PET-OMAD-S+D3(BJ) (machine-learned potential) predicts that TaSbO5 (I4mm) has a volume of the unit cell of 256.1 Å³ and a number of atoms in the cell of 14.